Computed values

We ran r²SCAN+rVV10 on ReTiB2 (Amm2) and found that its unit-cell volume (8 atoms) is 79.04 Å³ and its volume per atom is 9.879 Å³.
When potassium silver tin bromide (KAg2SnBr8) (P-1, No. 2) is calculated with r²SCAN+rVV10, the unit-cell volume is 364.0 Å³ and the number of formula units Z is 1.
We ran DFT-PBEsol on calcium gallium tin hydride (CaGaSnH) (P3m1, No. 156) and found that its unit-cell volume is 78.28 Å³, its number of atoms in the cell is 4 and its volume per atom is 19.57 Å³.
When the Y-Ag-Sn compound Y2AgSn (P4/mmm, No. 123) is calculated with DFT-PBEsol, the unit-cell volume (Z = 1) is 97.48 Å³.
When tungsten silicide (WSi) (P4/nmm, No. 129) is calculated with PET-OMAD-S (machine-learned potential), the unit-cell volume (4 atoms) is 55.63 Å³.
We ran DFT-r2SCAN on In2SbBi (P-4m2, No. 115) and found that its unit-cell volume is 147.5 Å³ and its number of atoms in the cell is 4.
We ran DFT-r2SCAN on strontium rhodium germanide (Sr2RhGe2) (C2/m, No. 12) and found that its unit-cell volume is 496.6 Å³, its number of formula units Z is 4 and its volume per atom is 24.83 Å³.
We ran DFT-r2SCAN on L21 Rh2MnSb and found that its unit-cell volume is 247.8 Å³ and its number of atoms in the cell is 16.
We ran r²SCAN+rVV10 on tantalum tungsten silicide (Ta6WSi) (Pm-3, No. 200) and found that its unit-cell volume is 136.4 Å³, its number of atoms in the cell is 8 and its volume per atom is 17.05 Å³.
We ran DFT-r2SCAN on NaBa3Ge4 (Pmmn) and found that its unit-cell volume (Z = 2) is 502.9 Å³.
When erbium molybdenum oxide (ErMoO4) (I41/amd, No. 141) is calculated with MACE-MPA-0 (machine-learned potential), the unit-cell volume is 351.5 Å³, the number of atoms in the cell is 24 and the volume per atom is 14.65 Å³.
We ran r²SCAN+rVV10 on cesium cerium sulfide (CsCeS2) (R-3m, No. 166) and found that its unit-cell volume (hexagonal axes, 12 atoms) is 378.0 Å³.
When ordered Ta0.5Nb0.5N (Pmm2, No. 25) is calculated with PET-OMat-S (machine-learned potential), the unit-cell volume is 44.15 Å³ and the number of atoms in the cell is 4.
When zirconium nickel sulfide (Zr2NiS4) (Cm, No. 8) is calculated with SevenNet-l3i5 (machine-learned potential), the unit-cell volume is 272.6 Å³ and the number of atoms in the cell is 14.
We ran DFT-HSE06 on TeO2 (Pca21) and found that its unit-cell volume (24 atoms) is 387.4 Å³ and its volume per atom is 16.14 Å³.
We ran AM05 on the V-Zn-Cu compound V2ZnCu (P4mm, No. 99) and found that its unit-cell volume is 51.59 Å³ and its number of formula units Z is 1.
We ran SCAN on α-Cd3P2 (P42/nmc) and found that its unit-cell volume (40 atoms) is 944.0 Å³.
We ran DFT-r2SCAN on K2SiS3 (C2/m) and found that its unit-cell volume is 655.7 Å³, its number of atoms in the cell is 24 and its volume per atom is 27.32 Å³.
When TaRhCoZn (I-4m2) is calculated with DFT-PBEsol, the unit-cell volume (Z = 2) is 107.3 Å³ and the volume per atom is 13.41 Å³.
When RbLaThTiO6 (P4/nmm) is calculated with DFT-r2SCAN, the unit-cell volume (20 atoms) is 304.6 Å³.
We ran DFT-r2SCAN on the W-Cr compound WCr3 (Cmcm, No. 63) and found that its unit-cell volume (16 atoms) is 213.8 Å³.
When MoSi2-type Pd2Hf is calculated with DFT-PBEsol, the unit-cell volume is 99.00 Å³ and the number of atoms in the cell is 6.
We ran MS-PBEl on ScB4N5 (I-4m2, No. 119) and found that its unit-cell volume is 146.2 Å³ and its number of formula units Z is 2.
When barium disulfide (C2/c, No. 15) is calculated with DFT-r2SCAN, the unit-cell volume (Z = 4) is 357.6 Å³.
We ran LAK on cesium lithium cadmium telluride (CsLiCdTe2) (I-4m2, No. 119) and found that its unit-cell volume is 360.8 Å³, its number of formula units Z is 2 and its volume per atom is 36.08 Å³.
We ran DFT-HSE06 on Ta4IrIn3Bi7TlO28 (P1, No. 1) and found that its unit-cell volume is 620.4 Å³ and its number of formula units Z is 1.
When HfTeHI (R3m, No. 160) is calculated with HSE06+D3, the unit-cell volume (hexagonal axes, 12 atoms) is 268.9 Å³.
We ran PET-OMat-S (machine-learned potential) on mercury sulfide (Hg2S) (Pn-3m, No. 224) and found that its unit-cell volume is 232.6 Å³ and its number of atoms in the cell is 6.
We ran DFT-PBE on chromium titanium oxide (CrTi2O6) (P42/mnm, No. 136) and found that its unit-cell volume (Z = 2) is 185.6 Å³.
We ran DFT-PBEsol on Zr2SiO3 (P-6m2, No. 187) and found that its unit-cell volume (Z = 1) is 77.58 Å³.
We ran DFT-PBEsol on tantalum tungsten titanium carbide (Ta3WTiC5) (Imm2, No. 44) and found that its unit-cell volume is 212.4 Å³ and its number of formula units Z is 2.
When Ba2ZnMoO6 (Fm-3m) is calculated with DFT-r2SCAN, the unit-cell volume (40 atoms) is 534.0 Å³.